Within r2SCAN, Y<sub>8</sub>NiAg<sub>2</sub> (C2/m) is found to have a volume of the unit cell of 596.6 Å³, a number of formula units Z of 2 and a volume per atom of 27.12 Å³.
Within HSE06, Ru<sub>5</sub>Pt<sub>3</sub> (Amm2) is found to have a cell volume V (16 atoms) of 222.5 Å³.
Within r2SCAN, Mg<sub>2</sub>Pd<sub>3</sub>Bi<sub>2</sub> (R3m) is found to have a conventional cell volume (hexagonal axes, 21 atoms) of 422.7 Å³.
AuPd (I4<sub>1</sub>/amd) was studied in EAM (force field), where its volume of the conventional unit cell equals 126.7 Å³, its number of atoms in the cell equals 8 and its volume per atom equals 15.83 Å³.
Within r2SCAN, BaYCuFeO<sub>5</sub> (P4mm) is found to have a cell volume V (Z = 1) of 115.0 Å³.
Within r2SCAN, LiSbSe2 (R-3m) is found to have a conventional cell volume (hexagonal axes, Z = 3) of 278.6 Å³.
V<sub>3</sub>WMn<sub>2</sub> (P4/mmm) was studied in r2SCAN, where its unit-cell volume (Z = 1) equals 82.26 Å³.
Within CHGNet 0.3.0 (machine-learned potential), HgZnSSe (R3m) is found to have a unit cell volume (hexagonal axes) of 298.4 Å³ and a number of atoms in the cell of 12.
Within r2SCAN, NiB (C2/m) is found to have a volume of the unit cell (8 atoms) of 69.66 Å³ and a volume per atom of 8.708 Å³.
CaO (P63/mmc) was studied in HSE06, where its unit cell volume equals 111.0 Å³, its number of atoms in the cell equals 8 and its volume per atom equals 13.87 Å³.
L12 TiZn<sub>3</sub> was studied in PBEsol, where its volume of the unit cell (Z = 1) equals 57.09 Å³.
Within SevenNet-l3i5 (machine-learned potential), RbSbP2 (Fd-3m) is found to have a cell volume V of 1376 Å³ and a number of atoms in the cell of 32.
CaHgO<sub>2</sub> (R-3m) was studied in HSE06+D3, where its volume of the unit cell (hexagonal axes) equals 201.4 Å³ and its number of atoms in the cell equals 12.
Within PBE, body-centered cubic Ga (Im-3m) (remark: doubtful) is found to have a cell volume V of 38.45 Å³ and a number of atoms in the cell of 2.
Within r2SCAN, Hg2Ag3 (C2/m) is found to have a cell volume V of 191.2 Å³ and a number of atoms in the cell of 10.
Within r2SCAN, AmMoO<sub>5</sub> (P2<sub>1</sub>/c) is found to have a volume of the unit cell of 397.6 Å³ and a number of atoms in the cell of 28.